Simulation summary

crystal & symmetry & functional & Drude plasma frequency [eV] & RMS Fermi velocity [×10⁵ m/s] & interconnect figure of merit ρλ [×10⁻¹⁶ Ω m²] & minimum unscreened plasma frequency [eV] & maximum plasma frequency [eV] & electrical resistivity times electron mean free path (ρ·λ) for transport along the best axis [×10⁻¹⁶ Ω m²] \\
\hline
Sr3IrGe3 & Cmcm & DFT-r2SCAN & 2.55 & 3.72 & 29.7 & 1.24 & 3.85 & 13.9 \\
Fe$_3$V$_5$ & P4/mmm, No. 123 & DFT-r2SCAN & 3.66 & 2.94 & 12.6 & 2.36 & 4.16 & 9.72 \\
Au$_2$AgCa$_3$ & Cmmm, No. 65 & DFT-r2SCAN & 6.24 & 7.09 & 9.86 & 6.04 & 6.46 & 9.47 \\
SnHfNi$_2$ & P6$_3$/mmc, No. 194 & DFT-r2SCAN & 3.65 & 3.30 & 14.3 & 2.63 & 4.07 & 12.6 \\
Au$_2$Hf & I4/mmm, No. 139 & DFT-r2SCAN & 3.26 & 4.59 & 24.3 & 2.88 & 3.43 & 21.8 \\
Ti$_6$CoN$_4$ & Cmcm, No. 63 & DFT-r2SCAN & 3.13 & 2.93 & 16.0 & 2.43 & 3.68 & 11.8 \\
Al$_5$RhY & P4/mmm, No. 123 & DFT-r2SCAN & 4.93 & 7.98 & 16.9 & 3.77 & 5.41 & 14.2 \\
Ni$_{12}$Fe$_3$Ge & P4/mmm, No. 123 & DFT-r2SCAN & 4.43 & 3.72 & 13.0 & 4.05 & 4.60 & 11.9 \\